Ti3Mo (Immm) was studied in EAM (force field), where its lowest Γ-point phonon frequency excluding acoustic modes (imaginary reported as negative) equals 75.21 cm-1.

Within r2SCAN, Sn2Ge3SiN8 (R3m) (uniaxial strain ∥ [0001]: -1.5%) is found to have a lowest Γ-point phonon frequency excluding acoustic modes (imaginary reported as negative) of 120.6 cm-1, a mean phonon thermal conductivity κph at a temperature of 300 K of 16.00 W/(m·K), a κL (⊥ c, 300 K) of 14.88 W/(m·K), a phonon thermal conductivity along the c-axis at 300 K of 18.24 W/(m·K) and an orientation-averaged phonon thermal conductivity at 300 K for isotopically pure material of 16.52 W/(m·K).

HfZrS2Te2 (P3m1) was studied in rVV10, where its lowest Γ-point phonon frequency excluding acoustic modes (imaginary reported as negative) equals 16.59 cm-1.

Within LDA, Fe2Co2Sn (R-3m) is found to have a lowest Γ-point phonon frequency excluding acoustic modes (imaginary reported as negative) of 174.9 cm-1.

When unstrained AlN (P63mc) is measured, the electronic permittivity is 4.6 and the refractive index is 2.19 (at 589 nm). Within AM05, AlN (Fm-3m) ((001)-plane biaxial strain: -1.2%) is found to have a lowest Γ-point phonon frequency excluding acoustic modes (imaginary reported as negative) of 423.4 cm-1, an average high-frequency dielectric constant of 5.109, a polarization-averaged long-wavelength refractive index of 2.260 and a double refraction (ne − no) of 0.023.

CoSnCl5F (P1) (under 0.5 GPa) was studied in PET-OMat-S (machine-learned potential), where its lowest Γ-point phonon frequency excluding acoustic modes (imaginary reported as negative) equals 78.27 cm-1.

Within PBEsol, Cd5SSeTe3 (R3m) is found to have a lowest Γ-point phonon frequency excluding acoustic modes (imaginary reported as negative) of 20.66 cm-1.

Within HSE06, CdZn3Te4 (P-43m) (at the lattice parameters of PbZn3Te4) is found to have a lowest Γ-point phonon frequency excluding acoustic modes (imaginary reported as negative) of 51.97 cm-1.

Within r2SCAN, GaGeO3 (P-31m) (uniaxial strain ∥ [11-20]: -2.4%) is found to have a lowest Γ-point phonon frequency excluding acoustic modes (imaginary reported as negative) of 144.6 cm-1, an average high-frequency dielectric constant of 3.694 and a polarization-averaged long-wavelength refractive index of 1.922.

Rb2CsTcO4 (I-4) was studied in PBEsol, where its lowest Γ-point phonon frequency excluding acoustic modes (imaginary reported as negative) equals 45.64 cm-1.

Within PBEsol, ZnAlAsS (R3m) (+3% (10-10) biaxial strain, out-of-plane dimension fixed) is found to have a lowest Γ-point phonon frequency excluding acoustic modes (imaginary reported as negative) of 73.32 cm-1.

InGa5Sb6 (P3m1) was studied in PBEsol, where its lowest Γ-point phonon frequency excluding acoustic modes (imaginary reported as negative) equals 26.10 cm-1.

Ru2GeGa (P4/mmm) was studied in PET-OMat-S (machine-learned potential), where its lowest Γ-point phonon frequency excluding acoustic modes (imaginary reported as negative) equals 57.51 cm-1.

Mg5ScPd3Zn3 (Imm2) was studied in PBEsol, where its lowest Γ-point phonon frequency excluding acoustic modes (imaginary reported as negative) equals 10.77 cm-1.

BaCaBeSb2 (Cmc21) ((100)-plane biaxial strain: +0.8%) was studied in PET-OMat-S (machine-learned potential), where its lowest Γ-point phonon frequency excluding acoustic modes (imaginary reported as negative) equals 51.39 cm-1.

Sc6TeSe12 (R-3) was studied in SevenNet-0 (machine-learned potential), where its lowest Γ-point phonon frequency excluding acoustic modes (imaginary reported as negative) equals 43.28 cm-1.

HfZr3Br8 (R3m) (at the lattice parameters of HfZr3Cl8) was studied in SevenNet-0+D3(BJ) (machine-learned potential), where its lowest Γ-point phonon frequency excluding acoustic modes (imaginary reported as negative) equals 57.65 cm-1.

Within PBEsol, NaMgAsO4 (I-4) is found to have a lowest Γ-point phonon frequency excluding acoustic modes (imaginary reported as negative) of 143.3 cm-1, an average high-frequency dielectric constant of 2.482, a polarization-averaged long-wavelength refractive index of 1.575 and a double refraction (ne − no) of 0.014.

La2SeF2Cl2 (R-3m) (+2.4% uniaxial strain along [1-100], other dimensions held) was studied in rVV10, where its lowest Γ-point phonon frequency excluding acoustic modes (imaginary reported as negative) equals 51.56 cm-1.

MgCdPb2Sb4 (I-4) was studied in PBEsol, where its lowest Γ-point phonon frequency excluding acoustic modes (imaginary reported as negative) equals 25.82 cm-1.

Ag2GeO3 (Cc) was studied in r2SCAN, where its lowest Γ-point phonon frequency excluding acoustic modes (imaginary reported as negative) equals 19.33 cm-1.

Within r2SCAN, Ba2MgIn3 (Cm) (under 2 GPa) is found to have a lowest Γ-point phonon frequency excluding acoustic modes (imaginary reported as negative) of 61.19 cm-1.

Within PET-MAD-S 1.6 (machine-learned potential), NaSrAs (F-43m) is found to have a lowest Γ-point phonon frequency excluding acoustic modes (imaginary reported as negative) of 151.8 cm-1, a mean phonon thermal conductivity κph at a temperature of 300 K of 3.417 W/(m·K) and an orientation-averaged phonon thermal conductivity at 300 K for isotopically pure material of 3.420 W/(m·K).

Within PET-OMAD-S (machine-learned potential), Ta4Ti2C3 (P3m1) is found to have a lowest Γ-point phonon frequency excluding acoustic modes (imaginary reported as negative) of 47.28 cm-1.

Within r2SCAN, Cd2InPN4 (Pmn21) (at the lattice parameters of Mg2InPN4) is found to have a lowest Γ-point phonon frequency excluding acoustic modes (imaginary reported as negative) of 61.72 cm-1.

Within SevenNet-0 (machine-learned potential), GaAlBAs3 (Cm) is found to have a lowest Γ-point phonon frequency excluding acoustic modes (imaginary reported as negative) of 81.74 cm-1.

Within LDA, InAl4SbAs4 (R3m) is found to have a lowest Γ-point phonon frequency excluding acoustic modes (imaginary reported as negative) of 37.93 cm-1.

Within HSE06, ScAg3As2O8 (C2/m) (under 6 GPa) is found to have a lowest Γ-point phonon frequency excluding acoustic modes (imaginary reported as negative) of -34.93 cm-1.

Ba2SrNAs (P4/mmm) was studied in PET-MAD-S 1.6+D3(BJ) (machine-learned potential), where its lowest Γ-point phonon frequency excluding acoustic modes (imaginary reported as negative) equals -31.55 cm-1.

NaVOCl4 (C2) (at the lattice parameters of NaTaOCl4) was studied in rVV10, where its lowest Γ-point phonon frequency excluding acoustic modes (imaginary reported as negative) equals -42.01 cm-1.

ScZrNi2 (Fm-3m) was studied in LDA, where its lowest Γ-point phonon frequency excluding acoustic modes (imaginary reported as negative) equals 63.62 cm-1.

V2Al (Cmcm) ((010)-plane biaxial strain: +3%) was studied in PET-MAD-S 1.6 (machine-learned potential), where its lowest Γ-point phonon frequency excluding acoustic modes (imaginary reported as negative) equals 139.5 cm-1.